DFT results

Task: estimate the DFT-PBEsol result for CaMg2P2O8 (#160).
Answer: unit cell volume (hexagonal axes, 39 atoms) 403.6 Å³ and volume per atom 10.35 Å³

Q: What does r2SCAN+U give for Ba16FeSc7Mo8O48 (#69)?
A: The conventional cell volume is 4400 Å³ and the number of formula units Z is 4.

Q: What does DFT-PBEsol give for Zn4La (I4/mmm)?
A: The cell volume (10 atoms) is 183.5 Å³.

Q: What does PET-OMAD-S (machine-learned potential) give for the titanium zirconium nitride TiZr5N6 (#187)?
A: The unit-cell volume (12 atoms) is 136.0 Å³.

Task: estimate the PET-OMat-S (machine-learned potential) result for SrNiZnAl2 (I4mm).
Answer: unit cell volume 194.6 Å³, number of atoms in the cell 10 and volume per atom 19.46 Å³

Task: estimate the PET-OMAD-S (machine-learned potential) result for Be2SnGeP2As2 (#5).
Answer: unit cell volume 312.4 Å³ and number of formula units Z 2

Task: estimate the DFT-PBE result for the scandium yttrium oxide ScYO3 (#156).
Answer: unit cell volume 62.99 Å³, number of formula units Z 1 and volume per atom 12.60 Å³

Q: What does N12 give for In4NP2Bi (#25)?
A: The unit cell volume is 200.5 Å³ and the number of formula units Z is 1.